Calculations on Tl3Mg2ZnF9 (space group P-3m1) with r2SCAN yield a m_e* (DOS) of 1.1 m₀, an effective density of states in the conduction band at 300 K of 2.9e+19 per cm³, a spacing of the two lowest CBs of 1.05 eV, a m_h* of 1.9 m₀, a hole DOS mass m_dh of 7.7 m₀ and an effective density of states in the valence band at 300 K of 5.4e+20 per cm³.
With r2SCAN+U, we obtain for infinite-layer LaNiO2 a volume scaling exponent of the magnetic moment of 0.42 and a bulk modulus B of 152 GPa.
Calculations on CuMnIO6 (space group P42nm) with r2SCAN yield a magnetization M of 0.0 μB per atom.
With r2SCAN, we obtain for Bi2Cd5O8(1 1 0) surface (space group I4/mmm) a specific surface energy of 0.5 J/m².
Calculations on Na2MnRh2S6 (space group C2/m) with r2SCAN shifted to the HSE06 gap yield a RI (λ = 589 nm, ⊥ ab plane) of 2.35, a RI at 589 nm (along a) of 3.54 and a refractive index at 589 nm for light polarized along b of 3.57.
Calculations on Ag2CuTaS4 (space group Pmn21) (at T = 300 K) with r2SCAN yield a κ_L,a of 0.63 W/m·K, a κ_L,b of 0.41 W/m·K and a lattice thermal conductivity along the c axis of 0.62 W/m·K.
With r2SCAN, we obtain for ordered YNi2In0.5Ga1.5 (space group P-4m2) a magnetization M of 0.0 μB per atom.
Calculations on CsVBr3 (space group P63/mmc) with r2SCAN+U+rVV10 yield an unsigned quadrupole coupling constant (QCC) of V of 0.330 MHz, a highest nuclear quadrupole resonance frequency of vanadium of 0.071 MHz, an EFG tensor eigenvalue V_zz for Br of -13.0 ×10²¹ V/m², an asymmetry parameter η of the Br EFG tensor of 0.57, an unsigned quadrupole coupling constant (QCC) of Br of 97.4 MHz and a highest nuclear quadrupole resonance frequency of bromine of 51.2 MHz.
With HSE06, we obtain for cryolite-type Na3TiF6 a calculated VBM–CBM gap of 3.4 eV.
With HSE06+SOC, we obtain for hole carriers in NbO2F (space group Ima2) a maximum PF/τ at 300 K of 25 ×10¹⁰ W/(m K² s), a maximum PF/τ at 600 K of 48 ×10¹⁰ W/(m K² s) and a maximum PF/τ at 900 K of 60 ×10¹⁰ W/(m K² s).
Calculations on a film of Ag(111) on Ta-terminated tungsten carbide-type TaN(10−12) with r2SCAN+rVV10 yield a work of separation W_sep of 2.69 J/m², a work of adhesion (lesser of the work of separation and twice the metal surface energy) of 2.48 J/m², a wetting angle of 0 deg and a vertical distance across the interface of 2.16 angstrom.
Calculations on Cs2AuF4 (space group P4/mmm) with r2SCAN yield a magnetization M of 0.0 μB per atom.
Calculations on BaPt3Al5 (space group Cmcm) with r2SCAN yield a second-order elastic constant C44 of 34.8 GPa, a second-order elastic constant C55 of 43.3 GPa and a second-order elastic constant C66 of 52.7 GPa.
With r2SCAN+SOC, we obtain for Mn3CoRu2As3 (space group Amm2) a Ru orbital moment for magnetization along the c axis of -0.004 μB, a Co orbital moment for magnetization along the b axis of 0.010 μB and a Ru orbital moment for magnetization along the b axis of -0.006 μB.
With r2SCAN, we obtain for MgAgAs-type ErNiSb a m_e* (DOS) of 2.7 m₀, an effective density of states in the conduction band at 300 K of 1.1e+20 per cm³, a spacing of the two lowest CBs of 2.09 eV, a m_h* of 0.32 m₀, a hole DOS mass m_dh of 0.97 m₀ and an effective density of states in the valence band at 300 K of 2.4e+19 per cm³.
With r2SCAN+U, we obtain for Sr3CoRu2O9 (space group P-3m1) an E_f of -2.2 eV atom⁻¹.
Calculations on Y2O2Te (space group Fddd) with r2SCAN yield an RMS atomic displacement (Te, a axis, 298 K) of 0.105 angstrom, a Te rms displacement from equilibrium along b, ⟨u_b²⟩^(1/2), at 298 K of 0.078 angstrom and a Te c-axis RMS displacement at 298 K of 0.082 angstrom.
With HSE06+SOC, we obtain for electrons in Bi2AsS2 (space group C2/m) a maximum PF/τ at 300 K of 5.8 ×10¹⁰ W/(m K² s), a maximum PF/τ at 600 K of 15 ×10¹⁰ W/(m K² s) and a maximum PF/τ at 900 K of 29 ×10¹⁰ W/(m K² s).
Calculations on ordered Rb0.5Li0.5Cl (space group C2/c) with PBE0 yield a calculated direct gap E_g^dir of 6.96 eV, a mass per unit volume of 2.40 g/cc and a signed distance to the hull of all other phases (positive above) of 12 meV/atom.
Calculations on Ba2Ag3ZnGa4 (space group P-4m2) with r2SCAN yield an ε_2^inter(3 eV) of 6.0 and an ε_2^inter(5 eV) of 4.8.
With r2SCAN+rVV10 with HSE06 band edges, we obtain for the Sb2Te3(0001)/Li2CeP2(0001) heterojunction a barrier height for holes going from Sb2Te3 to Li2CeP2 of 0.109 eV and a barrier height for electrons going from Li2CeP2 to Sb2Te3 of -1.11 eV.
With r2SCAN, we obtain for BaSr2PtO6 (space group P21/c) a magnitude of the Pt spin magnetic moment with spin-orbit coupling of 0.50 μB, a magnitude of the O spin magnetic moment with spin-orbit coupling of 0.13 μB and a net spin magnetic moment including spin–orbit interaction of 1.57 μB per formula unit.
Calculations on a MoSe2(0001)/ZnSe(100) stack, fit 2 with r2SCAN+rVV10 yield a work of separation W_sep of 0.317 J/m², a shortest interatomic distance across the interface of 2.87 angstrom and a potential step due to the interface dipole of -0.410 eV.
With HSE06, we obtain for Ba2NbSnO6 (space group P4/mmm) a C33 of 221.1 GPa, a C44 of 80.91 GPa, a Poisson's ratio (Voigt–Reuss–Hill average) of 0.234, a polycrystalline P-wave velocity of 6.120 km/s, a transverse elastic wave velocity in the polycrystal of 3.607 km/s and a Debye temperature derived from elastic moduli of 491.7 K.